At the G0W0@r2SCAN, before the exciton level, orthorhombic Ba2Sr2O(O2)3 (Pmma, no. 51) shows a calculated QP gap Eg (G₀W₀, no e–h interaction) of 5.42 eV.
At the G0W0@r2SCAN, before the exciton level, monoclinic CaGe4O9 (C2, no. 5) shows a calculated QP gap Eg (G₀W₀, no e–h interaction) of 6.11 eV.